Within DFT (PBEsol), intermetallic Nb3V2Cr (No. 65) (+1.2% equibiaxial strain in (001)) is found to have a wavenumber of the lowest-lying optical phonon at the Brillouin zone centre (negative if imaginary) of 118.7 cm⁻¹.

As1 B2 N1 (No. 115) (+0.5% equibiaxial strain in (001)) was studied in SG4, where its wavenumber of the lowest-lying optical phonon at the Brillouin zone centre (negative if imaginary) equals 297.0 cm⁻¹.

Within DFT (PBEsol), fluorite-type LuH2 (Fm-3m) (+1.5% shear strain between [001] and [110]) is found to have a wavenumber of the lowest-lying optical phonon at the Brillouin zone centre (negative if imaginary) of 983.7 cm⁻¹, an electron-phonon mass enhancement parameter λ of 0.264 and an electronic mean free path at T = 300 K of 12.00 nm.

Within DFT (PBEsol), Zn2VN3 (Cmc21) is found to have a wavenumber of the lowest-lying optical phonon at the Brillouin zone centre (negative if imaginary) of 107.5 cm⁻¹, an average κL at 300 K of 24.22 W/m·K and a Tr(κL)/3 at 300 K with zero isotopic mass variance of 25.16 W/m·K.